* CaFe2O4 (Pnma), at 600 K: r2SCAN+U cubic-to-harmonic force ratio in percent at classical thermal displacements 21, four-phonon percentage of the total scattering rate of heat-carrying phonons 9, percentage contribution of tunneling to thermal conductivity 24
* potassium erbium telluride KErTe2 (R-3m, #166), at 300 K: r2SCAN+rVV10 cubic-to-harmonic force ratio in percent at classical thermal displacements 22, four-phonon percentage of the total scattering rate of heat-carrying phonons 12, percentage contribution of tunneling to thermal conductivity 3
* O2SeSm2 (P-3m1, #164), at 300 K: r²SCAN cubic-to-harmonic force ratio in percent at classical thermal displacements 15, four-phonon percentage of the total scattering rate of heat-carrying phonons 5, percentage contribution of tunneling to thermal conductivity 1
* zinc beryllium selenide Zn3BeSe4 (P-43m, #215), at 600 K: r²SCAN cubic-to-harmonic force ratio in percent at classical thermal displacements 27, four-phonon percentage of the total scattering rate of heat-carrying phonons 24, percentage contribution of tunneling to thermal conductivity 3
* iron osmium oxide FeOsO4 (I41md, #109), at 300 K: r2SCAN+U cubic-to-harmonic force ratio in percent at classical thermal displacements 15, four-phonon percentage of the total scattering rate of heat-carrying phonons 4, percentage contribution of tunneling to thermal conductivity 2
* HoOCl (holmium oxychloride) (P4/nmm, #129), at 600 K: r²SCAN cubic-to-harmonic force ratio in percent at classical thermal displacements 19, four-phonon percentage of the total scattering rate of heat-carrying phonons 18, percentage contribution of tunneling to thermal conductivity 10
* CaNiSi2O6 (C2/c), at 600 K: r2SCAN+U cubic-to-harmonic force ratio in percent at classical thermal displacements 19, four-phonon percentage of the total scattering rate of heat-carrying phonons 12, percentage contribution of tunneling to thermal conductivity 19
* CoCO3 (Pnma), at 300 K: r2SCAN+U cubic-to-harmonic force ratio in percent at classical thermal displacements 12, four-phonon percentage of the total scattering rate of heat-carrying phonons 7, percentage contribution of tunneling to thermal conductivity 6
* CdO6Pb2Te (C2/c, #15), at 300 K: r²SCAN cubic-to-harmonic force ratio in percent at classical thermal displacements 15, four-phonon percentage of the total scattering rate of heat-carrying phonons 14, percentage contribution of tunneling to thermal conductivity 33
* Hg2SiTe4 (I-4, #82), at 300 K: r2SCAN+rVV10 cubic-to-harmonic force ratio in percent at classical thermal displacements 22, four-phonon percentage of the total scattering rate of heat-carrying phonons 16, percentage contribution of tunneling to thermal conductivity 5
* calcium zinc oxide Ca2ZnO3 (Cmc21, #36), at 300 K: r²SCAN cubic-to-harmonic force ratio in percent at classical thermal displacements 20, four-phonon percentage of the total scattering rate of heat-carrying phonons 5, percentage contribution of tunneling to thermal conductivity 3
* Sm2Sn2O7 (Fd-3m), at 600 K: r²SCAN cubic-to-harmonic force ratio in percent at classical thermal displacements 19, four-phonon percentage of the total scattering rate of heat-carrying phonons 15, percentage contribution of tunneling to thermal conductivity 23
* barium lanthanum copper sulfide BaLaCuS3 (Pnma, #62), at 300 K: r²SCAN cubic-to-harmonic force ratio in percent at classical thermal displacements 20, four-phonon percentage of the total scattering rate of heat-carrying phonons 6, percentage contribution of tunneling to thermal conductivity 12
* potassium nickel oxide K2NiO2 (I4/mmm, #139), at 300 K: r2SCAN+U cubic-to-harmonic force ratio in percent at classical thermal displacements 27, four-phonon percentage of the total scattering rate of heat-carrying phonons 19, percentage contribution of tunneling to thermal conductivity 5
* RbCr3S5 (C2/m), at 300 K: r²SCAN cubic-to-harmonic force ratio in percent at classical thermal displacements 16, four-phonon percentage of the total scattering rate of heat-carrying phonons 8, percentage contribution of tunneling to thermal conductivity 3
* GeKNO (Pca21, #29), at 300 K: r²SCAN cubic-to-harmonic force ratio in percent at classical thermal displacements 16, four-phonon percentage of the total scattering rate of heat-carrying phonons 10, percentage contribution of tunneling to thermal conductivity 7
* lanthanum bismuth oxide La3Bi5O12 (I-43m, #217), at 600 K: r²SCAN cubic-to-harmonic force ratio in percent at classical thermal displacements 23, four-phonon percentage of the total scattering rate of heat-carrying phonons 9, percentage contribution of tunneling to thermal conductivity 41
* bismuth aluminum oxide BiAlO3 (Pmc21, #26), at 300 K: r²SCAN cubic-to-harmonic force ratio in percent at classical thermal displacements 13, four-phonon percentage of the total scattering rate of heat-carrying phonons 18, percentage contribution of tunneling to thermal conductivity 11
* FSiSr (R-3m, #166), at 600 K: r²SCAN cubic-to-harmonic force ratio in percent at classical thermal displacements 28, four-phonon percentage of the total scattering rate of heat-carrying phonons 11, percentage contribution of tunneling to thermal conductivity 4
* Na5Eu4Si4O16F (I-4), at 300 K: r²SCAN cubic-to-harmonic force ratio in percent at classical thermal displacements 15, percentage contribution of tunneling to thermal conductivity 52
* B-Nb2O5 (C2/c), at 300 K: r²SCAN cubic-to-harmonic force ratio in percent at classical thermal displacements 14, four-phonon percentage of the total scattering rate of heat-carrying phonons 5, percentage contribution of tunneling to thermal conductivity 8
* orthorhombic neodymium orthoferrite, at 600 K: r2SCAN+U cubic-to-harmonic force ratio in percent at classical thermal displacements 20, four-phonon percentage of the total scattering rate of heat-carrying phonons 11, percentage contribution of tunneling to thermal conductivity 20
* manganese iron germanide MnFeGe (P-3m1, #164), at 300 K: r²SCAN cubic-to-harmonic force ratio in percent at classical thermal displacements 18, four-phonon percentage of the total scattering rate of heat-carrying phonons 12, percentage contribution of tunneling to thermal conductivity 9
* LiO12P4Sm (C2/c, #15), at 600 K: r²SCAN cubic-to-harmonic force ratio in percent at classical thermal displacements 18, four-phonon percentage of the total scattering rate of heat-carrying phonons 23, percentage contribution of tunneling to thermal conductivity 30